First-principles data

When the (110) surface of chalcopyrite LiInSe2 [I-42d] is calculated with r2SCAN+rVV10, the γ$_{surf}$ is 0.6 J/m^2.
When NaTl-type LiZn(110) surface (top layer LiZn, then LiZn) is calculated with r²SCAN, the γ$_{surf}$ is 0.9 J/m^2.
When orthorhombic Pt$_{3}$In$_{2}$Sb(010) surface [#63] (7.1 Å film) is calculated with GGA-PBEsol, the γ$_{surf}$ is 1.0 J/m^2.
We ran r²SCAN on the (112) surface of V3WRe5Al [I4/mmm] and found that its γ$_{surf}$ is 3.8 J/m^2.
We ran r²SCAN on hexagonal AlTi$_{4}$N$_{3}$(10$\bar{1}$1) surface [#194] and found that its γ$_{surf}$ is 2.1 J/m^2.
We ran r²SCAN on the (010) surface of Sr4SbBr5 [C2/m] (4.6 Å film) and found that its γ$_{surf}$ is 0.4 J/m^2.
When trigonal La$_{5}$GdO$_{8}$(0001) surface [#156] is calculated with r²SCAN, the γ$_{surf}$ is 0.6 J/m^2.
When orthorhombic AgGaTeSe(012) surface [#24] is calculated with r2SCAN+rVV10, the γ$_{surf}$ is 0.5 J/m^2.
When monoclinic Cd$_{3}$In$_{2}$S$_{6}$(11$\bar{1}$) surface [#8] is calculated with r2SCAN+rVV10, the γ$_{surf}$ is 0.7 J/m^2.
When trigonal BaMgAu$_{2}$Zn$_{2}$(0001) surface [#164] (top layer a half-occupied layer of Ba, then AuZn) is calculated with r²SCAN, the γ$_{surf}$ is 0.8 J/m^2.
We ran r2SCAN+rVV10 on the (10-1) surface of CuV2Te4 [Pm] and found that its γ$_{surf}$ is 0.5 J/m^2.
When the (100) surface of MgHg3Se4 [P-43m] is calculated with r2SCAN+rVV10, the γ$_{surf}$ is 0.3 J/m^2.
When orthorhombic YAlN$_{2}$(010) surface [#33] (14.0 Å film) is calculated with r²SCAN, the γ$_{surf}$ is 1.6 J/m^2.
When tetragonal NbPt$_{2}$(110) surface [#139] (7.2 Å film) is calculated with HSE (remark: doubtful: it includes the strain energy of another functional's geometry), the γ$_{surf}$ is 1.9 J/m^2.
When the (11-20) surface of Ga2Al2NP3 [R3m] (5.5 Å film) is calculated with r2SCAN+D3(BJ), the γ$_{surf}$ is 1.0 J/m^2.
When rhombohedral Sb$_{2}$TeCl(0001) surface [#166] is calculated with r2SCAN+rVV10, the γ$_{surf}$ is 0.1 J/m^2.
When the (100) surface of Nb3W3Mo2 [Immm] (9.0 Å film) is calculated with GGA-PBEsol, the γ$_{surf}$ is 3.0 J/m^2.
When the (110) surface of CsCl-type LaTl [Pm-3m] (8.3 Å film) is calculated with GGA-PBEsol, the γ$_{surf}$ is 0.9 J/m^2.
We ran r2SCAN+rVV10 on the (010) surface of TaNiB [Cmcm] (no spin) and found that its γ$_{surf}$ is 3.4 J/m^2.
When monoclinic Tl$_{3}$In$_{2}$O$_{5}$(OH)$_{5}$(10$\bar{5}$) surface [#6] is calculated with r2SCAN+rVV10, the γ$_{surf}$ is 0.9 J/m^2.
When trigonal In$_{13}$P$_{11}$S$_{3}$(10$\bar{1}$0) surface [#143] is calculated with r2SCAN+rVV10, the γ$_{surf}$ is 0.7 J/m^2.
We ran r²SCAN on rhombohedral CaTi$_{11}$B$_{24}$(12$\bar{3}$2) surface [#166] and found that its γ$_{surf}$ is 3.2 J/m^2.
When 1T-SiTe$_{2}$(10$\bar{1}$1) surface is calculated with r2SCAN+rVV10, the γ$_{surf}$ is 0.2 J/m^2.
We ran r²SCAN on Ruddlesden-Popper Ba$_{2}$SnO$_{4}$(100) surface (top layer Ba$_{2}$SnO$_{4}$, then Ba$_{2}$SnO$_{4}$) and found that its γ$_{surf}$ is 1.0 J/m^2.
When rhombohedral AgBi$_{3}$(10$\bar{1}$4) surface [#166] is calculated with r2SCAN+rVV10, the γ$_{surf}$ is 0.5 J/m^2.
We ran r²SCAN on orthorhombic CaGeN$_{2}$(100) surface [#29] and found that its γ$_{surf}$ is 1.1 J/m^2.
We ran r²SCAN on cubic LiZnTi$_{4}$O$_{8}$(111) surface [#216] and found that its γ$_{surf}$ is 1.1 J/m^2.
When monoclinic CoPd$_{3}$Bi$_{8}$(110) surface [#10] (no spin) is calculated with r2SCAN+rVV10, the γ$_{surf}$ is 0.7 J/m^2.
We ran r²SCAN on the (311) surface of Ba2MgIrO6 [Fm-3m] and found that its γ$_{surf}$ is 1.3 J/m^2.
We ran r2SCAN+rVV10 on the (110) surface of vacancy-ordered double perovskite Cs2SnCl6 [Fm-3m] (ending in 2 Cl over Cs2SnCl2) and found that its γ$_{surf}$ is 0.2 J/m^2.
When trigonal Zr$_{9}$C$_{4}$O$_{2}$(10$\bar{1}$2) surface [#165] is calculated with r²SCAN, the γ$_{surf}$ is 1.9 J/m^2.
When monoclinic LiSrBiMoO$_{6}$(101) surface [#4] is calculated with r²SCAN, the γ$_{surf}$ is 0.5 J/m^2.